DFT results

Ruddlesden-Popper O4Sr2Ti (I4/mmm) by r²SCANh -> magnetic moment 0.00 μB per formula unit
B8Hf5Tl2 (P-3m1) by r2SCAN -> magnetic moment 0.00 μB per formula unit
CeAl2 (I41/amd) by r2SCAN -> magnetic moment 0.00 μB per formula unit
MgAlBO4 (Pnma) by HSE06 -> magnetic moment 0.00 μB per formula unit